First-principles data

[r2SCAN meta-GGA] tetragonal Ba2ThPuO6 (space group I4/m): atomization energy per atom = 6.49 eV atom⁻¹, density = 8.03 g/cm3, spin-orbit-corrected formation energy per atom = -3.473 eV atom⁻¹
[r2SCAN+rVV10] monoclinic CeAgI4 (space group P2/m): atomization energy per atom = 3.35 eV atom⁻¹, density = 5.41 g/cm3, spin-orbit-corrected formation energy per atom = -1.112 eV atom⁻¹